r2SCAN+D3(BJ) gives ordered ZrS0.2Se1.8 (No. 8) a Zr–neighbour distance averaged over the 6 closest atoms of 2.677 Å.